DFT results

| Formula | Theory | Remark | Result |
|---|---|---|---|
| AlInP₂(100) [zincblende (110)] covered by Ba₃In₂O₆(001) | r2SCAN+rVV10 | - | work of interfacial separation 0.67 J m-2; shortest distance across the interface 1.79 Å; interface dipole barrier -1.93 eV |
| Mg-terminated KMgF₃(001) covered by In(101) | r2SCAN+rVV10 | this method failed a lab check: a work of adhesion's change between two substrates | work of separation (WoS) 0.35 J m-2; effective work of adhesion min(W_sep, 2γ_metal) 0.35 J m-2; contact angle θ 109 degrees |
| InAs(110) covered by Cu₂GeTe₃(010) | r2SCAN+rVV10 | this method failed a lab check: work of separation | work of interfacial separation 1.03 J m-2 |
| PrScO₃(001) covered by ScAlN₂(010) [wurtzite (10-10)] | r2SCAN+rVV10 | - | work of interfacial separation 1.86 J m-2; shortest distance across the interface 2.15 Å; interface dipole barrier 0.35 eV |
| Bi₂Te₂Se(0001) covered by Ni₃B(010) | r2SCAN+rVV10 | this method failed a lab check: work of separation | work of interfacial separation 2.16 J m-2 |
| AlF₃(01−12) covered by TiAl(101) | r2SCAN+rVV10 | this method failed a lab check: a work of adhesion's change between two substrates | work of separation (WoS) 0.85 J m-2; effective work of adhesion min(W_sep, 2γ_metal) 0.85 J m-2; contact angle θ 126 degrees |
| R-3m Sb2Te3(0001) on F-43m CdSe(111)A | r2SCAN+rVV10 | - | work of interfacial separation 0.360 J m-2; shortest distance across the interface 3.17 Å; interface dipole barrier -0.383 eV |
| RuAl(100) covered by CoPt(001) | r2SCAN+rVV10 | - | work of interfacial separation 4.90 J m-2; shortest distance across the interface 2.37 Å; work function of CoPt minus that of RuAl -0.10 eV |
| AlAs(111)A covered by SnSe₂(0001) | r2SCAN+rVV10 | - | work of interfacial separation 1.22 J m-2; shortest distance across the interface 2.37 Å; interface dipole barrier 0.46 eV |
| Ba₃P₂O₈(0001) covered by Sr₃P₂O₈(0001) | r2SCAN+rVV10 | - | work of interfacial separation 1.33 J m-2; shortest distance across the interface 2.75 Å; interface dipole barrier 0.192 eV |
| V-terminated VB₂(0001) covered by Ru(0001) | r2SCAN+rVV10 | - | work of separation (WoS) 6.06 J m-2; effective work of adhesion min(W_sep, 2γ_metal) 6.06 J m-2; contact angle θ 30 degrees; interface distance d_int 2.14 Å |
| BaO₂H₂(001) covered by Al(100) | r2SCAN+rVV10 | this method failed a lab check: work of separation | work of interfacial separation 0.728 J m-2 |